First-principles data

Within LDA, manganese oxyhydroxide (Cm) is found to have a net moment per formula unit of 0.00 μB.
Within r²SCAN, Ti4N (Cmce) is found to have a net moment per formula unit of 0.00 μB.
Within r²SCAN+rVV10, SnAuLi6 (R-3m) is found to have a net moment per formula unit of 0.00 μB.
Ca2Ga2Se5 (P-3m1) was studied in r²SCAN+rVV10, where its net moment per formula unit equals 0.00 μB.